Simulation summary

[DFT (PBEsol)] orthorhombic SrScGa2 in Amm2 (remark: doubtful): cell length a = 4.207 Å, b-axis length = 3.769 Å, unit-cell parameter c = 12.15 Å
[r²SCAN+D3(BJ)] orthorhombic ordered HgCl1.5I0.5 in Pmm2: cell length a = 4.414 Å, b-axis length = 4.452 Å, unit-cell parameter c = 9.118 Å, theoretical density = 5.879 g/cm3, ⟨dNN⟩ = 2.591 Å, mean interatomic distance between chlorine and its 2 nearest neighbouring atoms = 2.552 Å
[DFT (PBEsol)] PtNi3Ge2 in P3m1: cell length a = 3.987 Å, unit-cell parameter c = 11.03 Å, theoretical density = 11.29 g/cm3, ⟨dNN⟩ = 2.390 Å
[r2SCAN meta-GGA] cubic Li3Sb in Fm-3m: cell length a = 6.537 Å, theoretical density = 3.391 g/cm3, ⟨dNN⟩ = 2.830 Å, mean interatomic distance between antimony and its 8 nearest neighbouring atoms = 2.830 Å [observed: a = 6.572 Å (β, BiF3 type), density 3.34 g/cm³ (β, X-ray density)]
[DFT (PBEsol)] Nb2Co7, (001) film, around 12 Å in thickness: cell length a = 4.514 Å, b-axis length = 7.972 Å, ⟨dNN⟩ = 2.379 Å, out-of-plane distance between the outermost atoms = 9.874 Å
[r²SCAN+rVV10] trigonal TiMo3Se2Te6 in P3m1: cell length a = 3.532 Å, unit-cell parameter c = 27.68 Å, theoretical density = 6.991 g/cm3, ⟨dNN⟩ = 2.671 Å
[r2SCAN meta-GGA] γ-Ni31Si12: cell length a = 6.593 Å, unit-cell parameter c = 12.152 Å [observed: a = 6.671, c = 12.288 Å (hexagonal, X-ray diffraction)]
[vdW-DF2] gamma-Ni2SiO4: cell length a = 8.269 Å [observed: a = 8.043 Å (γ (spinel), 296 K, X-ray diffraction)]
[r2SCAN meta-GGA] kagome-staircase Ni3V2O8, F substitutional on O (site 2 of 3), 1 out of 16 (remark: doubtful): cell length a = 5.898 Å, b-axis length = 11.41 Å, unit-cell parameter c = 8.202 Å, mean shortest interatomic distance from the doping site = 1.917 Å, relative change in mean atomic volume = 0.743 %
[r2SCAN meta-GGA] orthorhombic CaVO3, Na substitutional on Ca, 1 out of 8: cell length a = 5.301 Å, b-axis length = 7.504 Å, unit-cell parameter c = 5.277 Å, doped-site bond distance d_avg, averaged over the 8 nearest neighbours = 2.535 Å, relative change in mean atomic volume = -0.669 %
[HSE06+D3] Sb2SSe2, sheet, bilayer, 180° twist, Se on top of Se: cell length a = 3.953 Å, ⟨dNN⟩ = 2.786 Å, out-of-plane distance between the outermost atoms = 16.98 Å, interlayer separation d (center to center) = 10.35 Å
[r2SCAN meta-GGA] alpha-rhombohedral B, substitutional S dopant (7-fold site), 1 out of 48: cell length a = 5.033 Å, unit-cell parameter c = 12.50 Å, doped-site bond distance d_avg, averaged over the 7 nearest neighbours = 2.094 Å, relative change in mean atomic volume = 4.003 %